Mg4Rh2PtAu (space group R-3m), neutral Rh vacancy, 32-atom cell by TASK => DOS near EF (about ±0.4 eV) 0.276 states/eV per atom
Sc2Pd2Sn (space group P4/mbm) by LAK => DOS near EF (about ±0.4 eV) 0.466 states/eV per atom
Cu3SbTe4 (space group Pmn2_1) by r2SCAN => DOS near EF (about ±0.4 eV) 0.381 states/eV per atom
Pd6AgBi (space group P4/mmm) by r2SCAN => DOS near EF (about ±0.4 eV) 0.717 states/eV per atom
Y2IrGa3 (space group P63/mmc) by PBEsol => DOS near EF (about ±0.4 eV) 0.528 states/eV per atom, Hill-averaged shear modulus GH 73.74 GPa, Young's modulus (Voigt–Reuss–Hill average) 182.3 GPa, single-crystal elastic constant C11 185.8 GPa, single-crystal elastic constant C12 62.84 GPa, single-crystal elastic constant C13 76.14 GPa
HfZr2Ti2N5 (space group Immm), neutral titanium on the zirconium site (Ti_{Zr}), 50-atom cell by r2SCAN+rVV10 => DOS near EF (about ±0.4 eV) 0.405 states/eV per atom
HfZrTiN3 (space group P-6m2) by HSE06 => DOS near EF (about ±0.4 eV) 0.212 states/eV per atom
SrRhNiGa2 (space group I-4m2), neutral interstitial carbon atom (C_{i}), 25-atom cell by r2SCAN+SOC => DOS near EF (about ±0.4 eV) 0.439 states/eV per atom
CrW3Sb8 (space group P422) by LDA (remark: not the ground state) => DOS near EF (about ±0.4 eV) 0.742 states/eV per atom, DOS spin polarization near EF 2.19 %, maximum atom-resolved spin moment 2.437 μB
Y3Sn7 (space group Cmmm), neutral Sn vacancy (site 3 of 4), 30-atom cell by LDA => DOS near EF (about ±0.4 eV) 0.411 states/eV per atom
Ta4WMo3 (space group C2/m) by r2SCAN => DOS near EF (about ±0.4 eV) 0.765 states/eV per atom, ΔE vs. Pmmm order 0.086 meV/atom
Mg3La3Au2In (space group P31m) by HISS => DOS near EF (about ±0.4 eV) 0.612 states/eV per atom
BaSr4Mg (space group P4/mmm) by PBEsol => DOS near EF (about ±0.4 eV) 1.358 states/eV per atom, maximum phonon frequency at Γ (simulation cell) 167.4 cm⁻¹
MgY2Pd3Al4 (space group P-4m2), neutral aluminum vacancy (V_{Al}) (site 1 of 3), 30-atom cell by PBEsol => DOS near EF (about ±0.4 eV) 0.559 states/eV per atom
TiPt2S2Se4 (space group P-3m1), neutral titanium on the platinum site (Ti_{Pt}), 36-atom cell by LDA (remark: doubtful: the average over energy may be far from the value at the Fermi level itself, and can even change the other way) => DOS near EF (about ±0.4 eV) 0.431 states/eV per atom
Ti6RuTeSe (space group P-62m) by r2SCAN => DOS near EF (about ±0.4 eV) 0.815 states/eV per atom, ΔE vs. P-6 order 0.894 meV/atom